Computed values

At the r2SCAN+U level, K3Ni2F7 [I4/mmm] shows an rms thermal displacement of K atoms parallel to c at 298 K of 0.105 Å, a square root of the mean-square displacement (MSD) of K along an axis normal to c at 298 K of 0.119 Å, an rms thermal displacement of Ni atoms parallel to c at 298 K of 0.078 Å, a square root of the mean-square displacement (MSD) of Ni along an axis normal to c at 298 K of 0.073 Å, an rms thermal displacement of F atoms parallel to c at 298 K of 0.110 Å and a square root of the mean-square displacement (MSD) of F along an axis normal to c at 298 K of 0.115 Å. According to r2SCAN with HSE06 band edges, the point defect Fe$_\text{Sc}$ in CaSc$_2$O$_4$ [Cmcm] (growth conditions giving the lowest defect formation energy) has an E$_{form}$ at the VBM (q = 0) of 0.44 eV and an E$_{form}$ at the VBM (q = -1) of 3.44 eV. According to r2SCAN+rVV10, Bi(0001) [R$\bar{3}$m]/ZnS(100) [F$\bar{4}$3m] (remark: this method failed a lab check: work of separation) has a work of separation per unit area of 0.41 J m-2. At the DFT (PBEsol) level, Sc$_2$TiGa [P4/mmm] shows a near-Fermi-level density of states (DOS, window half-width ≈ 0.2 eV) of 0.962 states/eV per atom, a mean carrier speed at the Fermi energy of 2.832 10⁵ m/s, an arithmetic mean of the Voigt and Reuss shear moduli of 48.85 GPa, a VRH-averaged elastic modulus E of 122.9 GPa, an elastic modulus C$_{11}$ of 144.8 GPa and an elastic modulus C$_{12}$ of 31.56 GPa. According to SCAN+rVV10, Nb4Pt3Rh [Pmmm] (remark: doubtful: it includes the strain energy of another functional's geometry) has an enthalpy of formation of -0.8 eV per atom. According to DFT (r2SCAN), NaBeMnSe$_3$ [Cmcm] has a 3d-projected local density of states at the Fermi level per eV per manganese atom of 0.40 and a 4p-projected local density of states at the Fermi level per eV per selenium atom of 0.30. According to DFT (r2SCAN), rhombohedral B$_{13}$C$_2$ has a resistivity temperature coefficient α at 300 K of 0.68 % per K, a ρ(77 K) of 0.93 uOhm cm, an electrical resistivity ρ at 300 K of a 8 nm wire oriented along the most favourable of the three axes of 42 uOhm cm, a current-weighted carrier mean free path ℓ (300 K) of 4.4 nm, a Drude momentum relaxation time at 300 K of 10 fs and a κ$_{el}$ at 300 K from the Wiedemann–Franz relation of 16 W/(m K). According to DFT (r2SCAN), grossite CaAl$_4$O$_7$ has a Ca RMS displacement per axis at 298 K of 0.085 Å, an Al RMS displacement per axis at 298 K of 0.071 Å and an O RMS displacement per axis at 298 K of 0.087 Å. At the r2SCAN+rVV10 level, C$_{14}$H$_{42}$CdN$_4$O$_{16}$ [C2] shows an enthalpy of formation of -0.7 eV per atom. According to DFT (r2SCAN), Ca$_2$NiPt$_4$Sn$_3$ [P$\bar{4}$m2] has an average Bader volume per Ca atom of 13.8 Å³, an average Bader volume per Ni atom of 14.6 Å³, an average Bader volume per Pt atom of 25.1 Å³ and an average Bader volume per Sn atom of 20.5 Å³. At the rev-vdW-DF2 level, C14H4S12 [P21] shows a directional harmonic mean hole mass ⟨1/m$_h$*⟩⁻¹ of 1.222 m_0. According to r2SCAN+rVV10, C$_{17}$H$_{13}$NO$_2$ [P2$_1$] has a volume per atom of 9 A^3/atom. At the DFT (r2SCAN) level, Cu$_2$Au$_8$Zn$_3$ [Cmmm] shows a density of states at the Fermi level of 0.25 per eV per atom. According to r2SCAN shifted to the HSE06 gap, PbSnV2O8 [C2/m] has a static refractive index n(0) of 2.03, an electronic part of the relative permittivity (ε$_{el}$) of 4.14, a real part of the complex refractive index at 589 nm of 2.10, a Δn (long-wavelength limit) of 0.126, a birefringence at a wavelength of 589 nm of 0.135 and an Abbe's number of 23. According to r2SCAN+rVV10, Y$_4$In$_3$Te$_8$ [C2/m] has an enthalpy of formation of -1.2 eV per atom. At the r2SCAN+rVV10 level, KBiSnS3 [P21/m] shows an electron effective mass m$_e$* along the b direction of 0.23 m_0, an electron effective mass perpendicular to the ab plane of 0.43 m_0 and an effective electron mass in the a direction of 1.9 m_0. At the DFT (r2SCAN) level, ZnSnAsP [R3m] shows an average Bader volume per Zn atom of 15.6 Å³, an average Bader volume per Sn atom of 23.3 Å³, an average Bader volume per As atom of 29.5 Å³ and an average Bader volume per P atom of 27.4 Å³. According to r2SCAN+rVV10, BaBi2US6 [R-3] has a hole eff. mass (ab plane) of 5.6 m_0 and a m$_h$* (∥ c) of 2.0 m_0. According to DFT (PBEsol), Ti$_2$Ag [Fmmm] has a unit cell dimension a of 4.090 Å, a cell parameter along the b axis of 4.099 Å, a lattice parameter c of 11.88 Å, a crystal density of 6.791 g cm⁻³ and an average nearest-neighbor distance of 2.807 Å. At the a dielectric-dependent hybrid + spin-orbit coupling level, the Ba$_x$Pb$_{1-x}$HfO$_3$ (x = 0.5)/PbZr$_x$Ti$_{1-x}$O$_3$ (x = 0.5) interface, pseudomorphic on PbZr$_{0.5}$Ti$_{0.5}$O$_3$(001) shows an E$_v$(first layer) - E$_v$(second layer) of -0.408 eV, a theoretical band gap E$_g$ of the first layer of 3.956 eV and a theoretical band gap E$_g$ of the second layer of 3.160 eV. At the DFT (r2SCAN) level, Hf$_2$TiIr$_3$ [Immm] shows a reflectance at 450 nm of 52 %, a reflectance at 550 nm of 51 %, a reflectance at 633 nm of 50 % and a reflectance at 650 nm of 50 %. At the DFT (r2SCAN) level, Sr$_3$Au$_4$Ga$_2$ [C2/m] shows a minimum gold–gallium bond distance d$_{min}$ of 2.60 Å and a minimum strontium–gold bond distance d$_{min}$ of 3.17 Å. According to N12-SX, WMn$_2$Si [Fm$\bar{3}$m] has a near-Fermi-level density of states (DOS, window half-width ≈ 0.2 eV) of 0.093 states/eV per atom. At the r2SCANh level, CrGe$_{15}$Te$_8$Se$_8$ [P1] shows a crystal density of 5.64 g cm⁻³ and a decomposition energy (negative if stable) of 108 meV atom⁻¹. According to hybrid DFT (HSE06), CsCuTe$_3$ [C2/c] has a magnetic moment per atom of 0.0 μ_B/atom. According to r2SCAN+U, K5UBr8 [I-4] has a U local moment of 2.82 μ_B. According to DFT (r2SCAN), Ta$_6$RhAu [Pm$\bar{3}$] has a magnetic moment per atom of 0.0 μ_B/atom. At the r2SCAN + spin-orbit coupling level, Li2La2Si3 [Cmcm] (remark: The undoped crystal's own electrons and holes change the coefficient by 10 μV/K or more up to 10²⁰ per cm³ at 300 K, up to 10²¹ at 600 K and up to 10²¹ at 900 K, and the second set's often at heavier doping and lower temperature too. Those values, of which some even have their sign reversed, hang on the overlap, and on giving electrons and holes the same relaxation time. r2SCAN can close a real gap. HSE06 gives these bands no gap) shows a thermoelectric power of the undoped crystal parallel to the a axis at 300 K of -16 uV/K, a thermoelectric power of the undoped crystal parallel to the a axis at 600 K of -22 uV/K, a thermoelectric power of the undoped crystal parallel to the a axis at 900 K of -19 uV/K, a S$_b$ (undoped, 300 K) of 3 uV/K, a S$_b$ (undoped, 600 K) of -1 uV/K and a S$_b$ (undoped, 900 K) of -12 uV/K. According to DFT (r2SCAN), the (201) face of lautite (CuAsS) (Cu termination above As) has a vacuum work function of 4.6 eV. At the r2SCAN+rVV10 level, KF(100) [Fm$\bar{3}$m]/SrSb$_2$O$_6$(10$\bar{1}$2) [P$\bar{3}$1m] shows a work of separation per unit area of 0.595 J m-2, a shortest film–substrate distance of 2.15 Å and an interface dipole of -2.45 eV. At the DFT (PBEsol) level, YScIn2N4 [P4mm] shows an arithmetic mean of the Voigt and Reuss shear moduli of 108.6 GPa, a VRH-averaged elastic modulus E of 270.9 GPa, an elastic modulus C$_{11}$ of 328.0 GPa, an elastic modulus C$_{12}$ of 72.79 GPa and an elastic modulus C$_{13}$ of 127.1 GPa. According to a calculation of effective masses (r2SCAN on HSE06's structure, without spin-orbit coupling), Li$_2$GaBS$_4$ [Pc] has a separation ΔE between the top valence band and the next lower band at the hole band edge of 0.14 eV.